DFT results

BLYP predicts that SrNbSe₃ (Pm3̄m) has a unit-cell volume of 140.0 Å³ and a number of formula units Z of 1.

PET-OMAD-S (machine-learned potential) gives RbLaS₂ (R3̄m) a unit-cell volume (hexagonal axes, 12 atoms) of 356.8 Å³.

r2SCAN+rVV10 predicts that Na₂Tl₁₀O₅Cl₂ (P2/m) has a unit-cell volume (19 atoms) of 443.5 Å³.

DFT-r2SCAN predicts that Li2CoTe2 (Pmma) has a unit-cell volume (20 atoms) of 502.4 Å³.